Calculated properties

Ir1 Sn2 (space group No. 225) by MACE-MPA-0 (machine-learned potential) => cell volume V (12 atoms) 261.8 Å³
D03 triiron aluminide by MEAM (force field) => volume of the conventional unit cell (Z = 4) 190.9 Å³
Li3 Ni2 O6 Sb1 (space group No. 15) by PBE => conventional cell volume (48 atoms) 473.2 Å³
Mg1 Pt7 (space group No. 225) by r2SCAN => unit-cell volume (Z = 4) 487.0 Å³, volume per atom 15.22 Å³
Mo1 Nb1 Si2 (space group No. 44) by AM05 => volume of the conventional unit cell (Z = 2) 124.9 Å³
K4 La3 Pu1 Te8 (space group No. 166) by r2SCAN+rVV10 => cell volume V (hexagonal axes) 1821 Å³, number of atoms in the cell 48
OsTe2 (space group Pa-3) by r2SCAN => unit-cell volume 267.4 Å³, number of atoms in the cell 12
Al1 N3 Sc1 Y1 (space group No. 156) by PBEsol => volume of the unit cell 67.43 Å³, number of formula units Z 1
tungsten triselenide (space group No. 221) by PBEsol => unit cell volume 116.8 Å³, number of formula units Z 1, volume per atom 29.21 Å³
O8 Ti1 W2 (space group No. 164) by optB86b-vdW => cell volume 167.2 Å³, number of formula units Z 1
ordered Ca$_3$Mg$_{0.5}$Cd$_{1.5}$Ga (space group No. 107) by r2SCAN-L => cell volume (24 atoms) 641.0 Å³
As4 Co1 Fe1 Rh1 Sb1 (space group No. 1) by r2SCAN+rVV10 => unit-cell volume (Z = 8) 1064 Å³
ordered Zn$_{0.5}$Hg$_{0.5}$Se$_{0.75}$Te$_{0.25}$ (space group No. 156) by r2SCAN => cell volume V 220.0 Å³, number of atoms in the cell 8
O8 P1 V1 Y2 (space group No. 119) by PBEsol => unit cell volume 300.9 Å³, number of formula units Z 2, volume per atom 12.54 Å³
Ta2NbMo5 (space group I4/mmm) by PBEsol => unit cell volume (16 atoms) 257.0 Å³
In3SbP3As (space group Amm2) by GAM (remark: doubtful: it relaxed to a cell whose proportions differ from the given one's by over 8%) => volume of the conventional unit cell 448.8 Å³, number of formula units Z 2